Calculated properties

Formula	Space group	Functional	Result
Sc2Sr3O5Te	#123	N12	unit-cell volume (Z = 1) 186.1 Å³
Sr2PtO2S2	Imm2	DFT-PBE	unit cell volume 268.8 Å³; number of formula units Z 2
AlCl3	#12	r²SCAN+rVV10	unit cell volume 351.7 Å³; number of formula units Z 4
L21 InAu2Lu	-	PET-OMat-S (machine-learned potential)	unit cell volume 328.3 Å³; number of atoms in the cell 16
Ta2S3	#162	r²SCAN+rVV10	cell volume V 350.0 Å³; number of atoms in the cell 20; volume per atom 17.50 Å³
PtSrH3	#15	DFT-r2SCAN	cell volume V 522.0 Å³; number of atoms in the cell 40; volume per atom 13.05 Å³
ZnSr2TeO6	#12	DFT-PBEsol	unit-cell volume 251.4 Å³; number of formula units Z 2
RhOsLaB2	#22	DFT-r2SCAN	cell volume V 612.4 Å³; number of atoms in the cell 40
Pd5Sn	Pmmn	DFT-HSE06	unit-cell volume (12 atoms) 186.9 Å³
Sr2ZnSeO6	Fm-3m	DFT-r2SCAN	volume of the conventional unit cell (Z = 4) 463.2 Å³; volume per atom 11.58 Å³
AuSiP	#160	HSE06+D3	volume of the unit cell (hexagonal axes, Z = 3) 175.0 Å³; volume per atom 19.44 Å³
L21 AlCo2Ti	-	BLYP	unit-cell volume (16 atoms) 204.7 Å³
PdPuCl6	C2/m	r²SCAN+rVV10	unit cell volume 426.4 Å³; number of atoms in the cell 16; volume per atom 26.65 Å³
BeKP	#194	DFT-r2SCAN	unit cell volume 124.6 Å³; number of formula units Z 2; volume per atom 20.76 Å³
Ga3Y6In2Si	#107	DFT-HSE06	cell volume V 570.6 Å³; number of formula units Z 2; volume per atom 23.77 Å³
ScZnAlO4	R3m	rigid-ion Morse (force field)	cell volume V (hexagonal axes) 223.7 Å³; number of formula units Z 3; volume per atom 10.65 Å³
cubic antiperovskite Ba3NAs	-	vdW-DF-cx	conventional cell volume 154.1 Å³; number of atoms in the cell 5
GaHgNa2F8	#65	DFT-r2SCAN	unit cell volume 326.6 Å³; number of atoms in the cell 24; volume per atom 13.61 Å³
TiPt2Se5Te	P3m1	rVV10	unit-cell volume 209.3 Å³; number of atoms in the cell 9
C2H3AuClN	#11	r²SCAN+D3(BJ)+SOC	unit cell volume (Z = 2) 219.5 Å³
Cs7Fe4Te8	Cmm2	DFT-PBE	unit cell volume (38 atoms) 1640 Å³
BaMgFeH6	F-43m	SevenNet-0 (machine-learned potential)	cell volume 388.4 Å³; number of formula units Z 4
Pd2PSb2Br	#4	vdW-DF	cell volume 282.4 Å³; number of atoms in the cell 12; volume per atom 23.53 Å³
GeMoO4	#109	r²SCAN0	cell volume 243.6 Å³; number of formula units Z 4